Calculated properties

crystal  symmetry  case  method  remark  surface energy [J/m2]
CeCo2Si2  I4/mmm  (001) surface, ending in half a plane of Ce over Si  r²SCAN  -  1.71
hexagonal Ca2PtSi3  #191  (10-11) surface  r²SCAN  -  1.22
AlTi6O3  P63/mmc  (10-12) surface  r²SCAN  -  2.11
Nb4W3  R-3m  (0001) surface, 19.4 Å film  optB86b-vdW  doubtful: it includes the strain energy of another functional's geometry  3.42
tetragonal Sc3Rh5B2  #127  (1 1 0) surface, outermost layer half a layer of Sc, subsurface ScRh2  r²SCAN  -  2.24
tetragonal MnNi6As  #123  (2 0 1) surface  r2SCAN+rVV10  -  2.08
CeErS3  P21/m  (100) surface, ending in S over Er (out of ErS), S (out of ErS) and CeS  r²SCAN  -  0.73
hexagonal LiAcBi  #187  (10-11) surface  GGA-PBEsol  -  0.74
chalcopyrite magnesium silicon phosphide  -  (1 1 6) surface  r²SCAN  -  1.05
monoclinic Ca2ZnIrO6  #14  (0 1 0) surface  r²SCAN  -  1.11
tetragonal MgZrSb  #139  (0 0 1) surface, 22.1 Å film  PET-OMat-S (machine-learned potential)  -  0.48
ecandrewsite (zinc metatitanate)  -  (10-17) surface  r²SCAN  -  0.84